formula; space group; method; result; experimental value
cesium strontium bromide CsSrBr₃; Pnma, #62; r2SCAN+rVV10; "density 3.84 g/cm³; cohesive energy 3.72 eV/atom"; -
nickel chloride NiCl₂; Imm2, #44; r2SCAN+U+rVV10; "density 3.72 g/cm³; energy above competing phases 114 meV/atom"; NiCl2 (hexagonal, R-3m): density 3.55 g/cm³ (298 K)
FeCo3; P4/mmm; r2SCAN; "density 8.63 g/cm³; energy above competing phases 15 meV/atom; cohesive energy 4.81 eV/atom; states at Fermi level 0.85 per eV per atom"; -
YInSe2; R-3m; r2SCAN+rVV10; "density 5.36 g/cm³; energy above competing phases 33 meV/atom; cohesive energy 4.60 eV/atom"; -